formula & space group & case & functional & remark & result \\
\hline
BiInIrO6 & P-31c & - & r²SCAN & - & square root of the per-axis mean-square displacement (MSD) of Bi at 298 K 0.092 angstrom; square root of the per-axis mean-square displacement (MSD) of In at 298 K 0.087 angstrom; square root of the per-axis mean-square displacement (MSD) of Ir at 298 K 0.068 angstrom; square root of the per-axis mean-square displacement (MSD) of O at 298 K 0.097 angstrom \\
Pd$_{4}$Au$_{5}$ & C2/m, monoclinic & - & EAM (force field) & - & Voigt–Reuss–Hill shear modulus 35.35 GPa; VRH Young's modulus 99.36 GPa; Hill-averaged Poisson ratio 0.405; aggregate compressional wave velocity V$_{P}$ 3.689 km s⁻¹; S-wave velocity of the polycrystalline material 1.472 km s⁻¹; elastic Debye temperature θ$_{D}$ 197.2 K \\
Na$_{3}$SnSi$_{3}$O$_{9}$F & C2/m, monoclinic & negative charge carriers (e⁻) & r2SCAN with spin–orbit coupling & - & (S²σ/τ)_max at room temperature 3.0 ×10¹⁰ W/(m K² s); (S²σ/τ)_max at T = 600 K 8.2 ×10¹⁰ W/(m K² s); (S²σ/τ)_max at T = 900 K 15 ×10¹⁰ W/(m K² s) \\
La3ZnO & Cmcm & - & r2SCAN+rVV10 & - & real part ε$_{1}$ of the complex permittivity for 633 nm light -12; absorptive part ε$_{2}$ of the complex permittivity for 633 nm light 17 \\
Sc$_{6}$AlGaO & F$\bar{4}$3m, cubic & - & SCAN+rVV10 & - & density of states within about 0.4 eV of the Fermi energy 0.969 states/eV per atom; formation energy referenced to the Fm$\bar{3}$m phases of Sc$_{6}$Ga$_{2}$O and Sc$_{6}$Al$_{2}$O 0.804 meV atom⁻¹ \\
Te$_{2}$Se & R3m, rhombohedral & - & r2SCAN+rVV10 and r2SCAN & signs depend on the cell's orientation & piezoelectric stress constant (e$_{15}$) 0.16 C m⁻²; piezoelectric stress constant (e$_{22}$) -0.94 C m⁻²; piezoelectric stress constant (e$_{31}$) -0.13 C m⁻²; piezoelectric stress constant (e$_{33}$) -0.46 C m⁻² \\
Y$_{5}$HfN$_{6}$ & C2/m, monoclinic & - & r²SCAN & - & modulus of rigidity 140 GPa; modulus of elasticity 335 GPa; Poisson ratio 0.20; theoretical density 6.99 g/cc; bulk modulus 186 GPa; A$_{U}$ 0.00 \\
Y$_{2}$MgZrO & P4/mmm, tetragonal & - & r²SCAN & - & reflectance (λ = 450 nm) 53 %; reflectance (λ = 550 nm) 52 %; reflectance (λ = 633 nm) 48 %; reflectance (λ = 650 nm) 49 % \\
Hf$_{2}$FeIr & Fm$\bar{3}$m, cubic & - & LDA & - & net spin moment 0.21 μB per atom \\
Ba$_{2}$CeThP$_{4}$ & P2/m, monoclinic & - & r2SCAN+rVV10 shifted to the HSE06 gap & - & calculated absorption onset energy minus bandgap 0.11 eV; direct absorption edge (α = 10 μm⁻¹) 1.12 eV; absorption coefficient at 589 nm from direct transitions 31 per μm; photovoltaic efficiency limit of a 0.5 μm film from direct optical transitions 26.9 % \\
germanium-silicon-arsenic-selenium glass (38 at.% Ge, 10 at.% Si, 10 at.% As and 42 at.% Se) & - & - & r2SCAN+D3 & a learned potential made the glass & E$_{form}$ -0.121 eV per atom \\
SrPt4Sn12 & Im-3 & - & r²SCAN & - & mean Bader effective charge Q$_{B}$ of Sr 1.41 e; mean Bader effective charge Q$_{B}$ of Pt -1.25 e; mean Bader effective charge Q$_{B}$ of Sn 0.30 e \\
Mg$_{2}$ZnSe$_{2}$S & Cmc2$_{1}$, orthorhombic & free holes & r2SCAN with spin–orbit coupling & - & thermoelectric power (TEP) at room temperature with doping of 1e+18 per cubic centimetre 536 μV/K; thermoelectric power (TEP) at room temperature with doping of 1e+19 per cubic centimetre 342 μV/K; thermoelectric power (TEP) at room temperature with doping of 1e+20 per cubic centimetre 174 μV/K; thermoelectric power (TEP) at room temperature with doping of 1e+21 per cubic centimetre 62 μV/K \\
AuRhF$_{5}$ & C2/c, monoclinic & - & r²SCAN & - & ΔE$_{f}$ -1.38 eV per atom \\
Sn$_{3}$S$_{3}$Se$_{2}$Te & P3m1, trigonal & biaxially strained by +1.6% in the (0001) plane, cell otherwise fixed & LDA & - & calculated VBM–CBM gap 0.00 eV \\
C$_{10}$H$_{15}$N$_{5}$O$_{2}$ & P$\bar{1}$, triclinic & - & r2SCAN+rVV10 & - & mean Bader effective charge Q$_{B}$ of C 0.45 e; mean Bader effective charge Q$_{B}$ of H 0.07 e; mean Bader effective charge Q$_{B}$ of O -1.19 e; mean Bader effective charge Q$_{B}$ of N -0.64 e \\